DFT results

Crystal & Space group & System & Method & Surface ionization energy [eV] \\
\hline
Ir2As2TeSe & P21, No. 4 & (001) surface plane & r²SCAN+rVV10 & 5.2 \\